When BaAs2P [C2/m, monoclinic] (T/K = 600) is calculated with r²SCAN+rVV10, the a-axis lattice thermal conductivity of a single 100 nm grain is 0.94 W/m-K, the b-axis κ_ph within one 100 nm crystallite is 0.89 W/m-K and the lattice thermal conductivity κ_L of an individual 100 nm crystallite along the c axis is 1.1 W/m-K. We ran r²SCAN shifted to the HSE06 gap on triclinic lithium titanyl phosphate and found that its refractive index in the long-wavelength limit is 1.87, its optical permittivity ε_opt is 3.49, its refractive index n (λ = 589 nm) is 1.91, its double refraction at long wavelengths is 0.191, its birefringence value (Δn) at λ = 589 nm is 0.212 and its Abbe number is 30. We ran r²SCAN on LiLa3B2O8 [P-3m1] and found that its r²SCAN bandgap excluding SOC is 4.72 eV. When AgSbS [Pnma, orthorhombic] is calculated with r²SCAN+rVV10, the average on-site IFC (Ag) is 49 N/m, the average on-site IFC (Sb) is 144 N/m and the average on-site IFC (S) is 118 N/m. When ZnInRhO4 [Imma, orthorhombic] is calculated with r²SCAN, the Zn 3d electron count per atom (filled states) is 9.9, the DOS-weighted average of E − E_VBM over occupied Zn 3d states is -5.78 eV, the In 5s electron count per atom (filled states) is 0.5, the DOS-weighted average of E − E_VBM over occupied In 5s states is -6.06 eV, the In 5p electron count per atom (filled states) is 0.7 and the DOS-weighted average of E − E_VBM over occupied In 5p states is -5.09 eV. We ran r²SCAN with HSE06 band edges on an O self-interstitial in orthorhombic calcium zirconium oxide [Pnma, orthorhombic] and found that its transition level (0/2-) above E_v is 2.75 eV and its transition level (0/2-) below E_c is 2.89 eV. When Cs2CaU2O7 [I4/mmm, tetragonal] is calculated with r²SCAN+U, the m_e* is 5.30 mₑ. We ran r²SCAN on W3C2O2 [R-3m, rhombohedral] and found that its magnetic moment per atom is 0.00 μ_B/atom.